Calculated properties

monoclinic SnBiSbTe4 in P21/m, lattice parameters set to GeBiSbTe4 values; HSE; calculated band gap E<sub>g</sub> 0.54 eV
monoclinic Ag<sub>6</sub>Au<sub>2</sub>Se<sub>3</sub>S in C2, No. 5; HSE; calculated band gap E<sub>g</sub> 0.91 eV
orthorhombic La<sub>2</sub>FeIrSi<sub>4</sub> in Amm2, No. 38; r²SCAN; calculated band gap E<sub>g</sub> 0.00 eV
ZnTaVO6 in P1, +3% biaxial strain in the (001) plane; HSE12; calculated band gap E<sub>g</sub> 4.52 eV
orthorhombic Rb<sub>2</sub>PdS<sub>2</sub> in Immm, No. 71, -0.5% uniaxial strain parallel to [100]; WC; calculated band gap E<sub>g</sub> 1.01 eV
tetragonal Ba<sub>2</sub>S in P4<sub>2</sub>/mnm, No. 136; HSE; calculated band gap E<sub>g</sub> 0.00 eV
CuMnCl5 in C2/c; HSE; calculated band gap E<sub>g</sub> 0.91 eV
Sc2GeTe in R-3m; vdW-DF3-opt1; calculated band gap E<sub>g</sub> 0.00 eV